Calculated properties

Bi5Zn2Ca5 (space group C2/m, No. 12) | r2SCAN+rVV10 | volume: 29.0 Å³/atom
Ba2Eu2ZnPtO8 (space group Pnma) | DFT-r2SCAN | effective density of valence states at 300 K: 5.8e+20 per cm³ | distance to the next valence band of its spin: 0.00 eV | distance to the valence top of the other spin: 0.14 eV
SnRhTe (space group P21/c, No. 14) | PET-OMAD-S+D3(BJ) (machine-learned potential) | bulk modulus: 111 GPa
RuSr2H6 (space group Fm-3m, No. 225) | DFT-HSE06 | calculated smallest direct gap: 3.714 eV
Pd7NiZr4Mg4 (space group Cm, No. 8) | optPBE-vdW | density of states within about 0.4 eV of the Fermi level: 0.644 states/eV per atom
MoNi2Al (space group P4/mmm) | DFT-r2SCAN | resistivity from phonons at 300 K (in the basal plane): 18.63 μΩ cm | resistivity from phonons at 300 K (along c): 28.82 μΩ cm | electron-phonon coupling constant λ: 0.558 | electrons' mean free path at 300 K: 4.435 nm
AlGa2BP4 (space group Amm2, No. 38) | DFT-PBEsol (remark: without LO-TO splitting) | top optical phonon: 616 cm-1
Cd2PbBr6 (space group C2/m, No. 12) | r2SCAN+rVV10 | exfoliation energy: 11.5 meV/Å² | exfoliation energy: 56 meV/atom | exfoliation energy from a better stacking: 11.9 meV/Å²
CaYRhGa (space group Amm2) | DFT-r2SCAN | states at the Fermi level per eV per atom of its element (Ca 3d): 0.41 | states at the Fermi level per eV per atom of its element (Y 4d): 0.80 | states at the Fermi level per eV per atom of its element (Rh 4d): 0.32 | states at the Fermi level per eV per atom of its element (Ga 4s): 0.028 | states at the Fermi level per eV per atom of its element (Ga 4p): 0.65
Cu4Ti3Si2 (space group P-62m, No. 189) | optB88-vdW | calculated band gap: 0.00 eV
Cu4Zr3Si4 (space group Immm, No. 71) | DFT-r2SCAN | absorption of a small sphere in water (400 to 700 nm): 11 μm²/μm³ | absorption of a small sphere in water (700 to 1350 nm): 5.2 μm²/μm³
(101)-oriented Al5Ir4Nb surface (space group P4/mmm, No. 123), 8.7 Å thick film | DFT-r2SCAN | density of states within about 0.2 eV of the Fermi level: 0.392 states/eV per atom